Computed values

- La3GaN4 [Pm-3m, No. 221]: MACE-MPA-0 (machine-learned potential) cell volume V (8 atoms) 137.3 Å³
- tantalum disilicide [Fddd, No. 70]: PET-MAD-S 1.6 (machine-learned potential) cell volume V (24 atoms) 343.2 Å³
- W5RuNi2 [P-4m2, No. 115]: PET-OMat-S (machine-learned potential) cell volume V 117.0 Å³, number of atoms in the cell 8
- HgZnSSe [Pm, No. 6]: DFT (PBEsol) cell volume V 189.2 Å³, number of atoms in the cell 8
- CuNbO3 [R-3c]: DFT (PBEsol) cell volume V (hexagonal axes) 327.2 Å³, number of atoms in the cell 30, volume per atom 10.91 Å³
- ZrSeS [P2/m, No. 10]: DFT (LDA) cell volume V 134.4 Å³, number of formula units Z 2
- ZrPt2Se4Te2 [P3m1, No. 156]: r2SCAN+rVV10+SOC cell volume V (Z = 1) 215.6 Å³, volume per atom 23.95 Å³
- MgCd2Sc6Ga3 [C2/m]: DFT (PBEsol) cell volume V (24 atoms) 472.7 Å³